Calculated properties

[HSE06] LuWO4 in P2/c, no. 13: unit cell volume (12 atoms) = 142.4 Å³
[r2SCAN+rVV10] Pb2ZnO3 in Immm: volume of the unit cell (Z = 2) = 183.4 Å³, volume per atom = 15.29 Å³